First-principles data

According to DFT (r2SCAN), W4H3 in I-43d has a net magnetic moment of 0.00 μB per atom.
According to DFT (r2SCAN), HfCo6Ga6 in Immm has a net magnetic moment of 0.00 μB per atom.
According to r2SCAN+U, Tl2WO6 in P321 has a net magnetic moment of 0.00 μB per atom.
According to DFT (r2SCAN), Ca3PuHf2N6 in C2/m has a net magnetic moment of 0.33 μB per atom.
At the DFT (r2SCAN) level, LuBi3O6 in R-3 shows a net magnetic moment of 0.00 μB per atom.
At the r2SCAN+rVV10 level, CuInAlTe4 in P1 shows a net magnetic moment of 0.00 μB per atom.
At the r2SCAN+rVV10 level, Hg4Se3S in I-42m shows a net magnetic moment of 0.00 μB per atom.
At the r2SCAN+D3(BJ) level, C14H8Fe2N6O4S4 in P-1 shows a net magnetic moment of 0.05 μB per atom.
According to DFT (r2SCAN), ZrMnNi4 in F-43m has a net magnetic moment of 0.85 μB per atom.
At the DFT-PBEsol level, LaNi2S4 in I41/a (ferromagnetic configuration) shows a net magnetic moment of 0.13 μB per atom.
According to DFT (r2SCAN), Ti4CO2 in Cmmm has a net magnetic moment of 0.00 μB per atom.
At the DFT (r2SCAN) level, CaCoO2 in R-3m shows a net magnetic moment of 0.00 μB per atom.
At the r2SCAN+U level, Fr2LiPuBr6 in Fm-3m shows a net magnetic moment of 0.50 μB per atom.
At the DFT (r2SCAN) level, Cs3Mn3GaAsF9 in P2 shows a net magnetic moment of 0.00 μB per atom.
According to DFT (r2SCAN), K3Na2TeO6 in C2/m has a net magnetic moment of 0.08 μB per atom.
According to rVV10, Sn2MnSe3S3 in Cm ((001) in-plane biaxial strain of +0.5%) has a net magnetic moment of 0.33 μB per atom.
At the r2SCAN+U level, Np3O7F in Cmmm shows a net magnetic moment of 0.00 μB per atom.
At the DFT (r2SCAN) level, MnPt3Al in C2/c shows a net magnetic moment of 0.00 μB per atom.
At the DFT (r2SCAN) level, Hf2Zr7Rh2 in C2/m shows a net magnetic moment of 0.01 μB per atom.
At the DFT (r2SCAN) level, SrLaCuSi3 in Cmmm shows a net magnetic moment of 0.00 μB per atom.
According to DFT (r2SCAN), Hf4BN2 in C2/m has a net magnetic moment of 0.00 μB per atom.
According to r2SCAN+U, FeF2 in Pbcn has a net magnetic moment of 0.00 μB per atom. When FeF2 (amorphous) is measured, the saturation moment per atom is 1.3 μB (film, approximate; saturated at high field, below 21 K, magnetization).
According to r2SCAN+U+rVV10, Cs2MnPdBr6 in Fm-3m has a net magnetic moment of 0.30 μB per atom.
At the HISS level, the (010) surface of Mn2Co3Si in Cmmm (11.9 Å film) shows a net magnetic moment of 1.92 μB per atom.